First-principles data

ZrNiSi₂ [Cmcm]
functional: r2SCAN meta-GGA
mean Bader charge on zirconium atoms: 1.59 e
mean Bader charge on nickel atoms: -1.22 e
mean Bader charge on silicon atoms: -0.19 e

Ca₂ScInO [P4/mmm]
functional: r2SCAN meta-GGA
mean Bader charge on calcium atoms: 1.31 e
mean Bader charge on scandium atoms: 1.38 e
mean Bader charge on indium atoms: -2.44 e
mean Bader charge on oxygen atoms: -1.56 e

C14 Laves phase KPb₂
functional: r2SCAN meta-GGA
mean Bader charge on potassium atoms: 0.74 e
mean Bader charge on lead atoms: -0.37 e

La₂PdGa₁₂ [P4/nbm]
functional: r2SCAN meta-GGA
mean Bader charge on lanthanum atoms: 1.42 e
mean Bader charge on palladium atoms: -0.96 e
mean Bader charge on gallium atoms: -0.16 e

AgMnO₂ [Cmcm]
functional: r2SCAN+U
mean Bader charge on silver atoms: 0.54 e
mean Bader charge on manganese atoms: 1.82 e
mean Bader charge on oxygen atoms: -1.18 e

C₁₈H₁₄N₄O₆Zn [P1̄]
functional: r2SCAN+rVV10
mean Bader charge on zinc atoms: 1.37 e
mean Bader charge on carbon atoms: 0.26 e
mean Bader charge on oxygen atoms: -1.02 e
mean Bader charge on nitrogen atoms: -0.87 e
mean Bader charge on hydrogen atoms: 0.25 e

Cs5TlBr6 [C2/m]
functional: r2SCAN+rVV10
mean Bader charge on cesium atoms: 0.83 e
mean Bader charge on thallium atoms: 0.68 e
mean Bader charge on bromine atoms: -0.81 e

Tb₅Si₃C [P6₃/mcm]
functional: r2SCAN meta-GGA
mean Bader charge on terbium atoms: 1.52 e
mean Bader charge on silicon atoms: -1.87 e
mean Bader charge on carbon atoms: -1.98 e

Sr3Mn2ScO9 [P-3m1]
functional: r2SCAN+U
mean Bader charge on strontium atoms: 1.63 e
mean Bader charge on manganese atoms: 2.02 e
mean Bader charge on scandium atoms: 2.06 e
mean Bader charge on oxygen atoms: -1.22 e

Ta₂WTe₆ [C2/m]
functional: r2SCAN+rVV10
mean Bader charge on tantalum atoms: 1.32 e
mean Bader charge on tungsten atoms: 0.51 e
mean Bader charge on tellurium atoms: -0.52 e

Zr₂Br₃Cl [Pmn2₁]
functional: r2SCAN+rVV10
mean Bader charge on zirconium atoms: 1.37 e
mean Bader charge on bromine atoms: -0.66 e
mean Bader charge on chlorine atoms: -0.75 e

Ba₂BiGeS₅ [Cmc2₁]
functional: r2SCAN+rVV10
mean Bader charge on barium atoms: 1.50 e
mean Bader charge on bismuth atoms: 1.33 e
mean Bader charge on germanium atoms: 1.05 e
mean Bader charge on sulfur atoms: -1.08 e